Simulation summary

We ran PET-OMat-S (machine-learned potential) on hcp magnesium (space group P6_3/mmc) and found that its cell volume V (2 atoms) is 45.34 Å³.
We ran DFT (PBEsol) on orthorhombic Pb3CdSeTe3 (space group Amm2) and found that its cell volume V is 491.1 Å³ and its number of formula units Z is 2.
When trigonal FeIr2 (space group P-3m1) is calculated with HISS (remark: doubtful), the cell volume V (3 atoms) is 41.55 Å³ and the volume per atom is 13.85 Å³.
When tetragonal Ta3Nb3In2 (space group I4mm) is calculated with optB88-vdW, the cell volume V is 305.2 Å³ and the number of atoms in the cell is 16.